Simulation summary

We ran r²SCAN on the (001) surface of Ir4Ga3Al in P4/mmm and found that its work function is 4.42 eV.
When a (100)-oriented Hf2NbSb surface in P4/mmm, no. 123 (outermost layer a half layer of NbSb, subsurface 2 Hf) is calculated with r²SCAN, the work function is 4.04 eV.
We ran r²SCAN on the (110) surface of NbV4CrAu2 in P-4m2 and found that its work function is 4.14 eV.
When a (0001)-oriented LaPt2In surface in P63/mmc, no. 194 (outermost layer La, subsurface Pt) is calculated with r²SCAN, the work function is 2.30 eV.
We ran r²SCAN+SOC on a (10-10)-oriented Ta5Mo surface in P-3m1, no. 164 (15.9 Å film) and found that its work function is 3.83 eV.
We ran r²SCAN+rVV10 on the (21-30) surface of Cs2Mo3As3 in P-6m2 (ending in CsAs (out of CsAs2) over CsAs (out of CsMoAs), CsMo, Mo (out of MoAs) and As) and found that its work function is 2.69 eV.
We ran r²SCAN+D3(BJ) on a neutral Te-site vacancy (VTe) in a sheet of ZrTeS4 (36-atom cell) and found that its work function is 6.52 eV.
We ran r²SCAN+rVV10 on a (112)-oriented ZrTiAs surface in I4/mmm, no. 139 and found that its work function is 3.87 eV.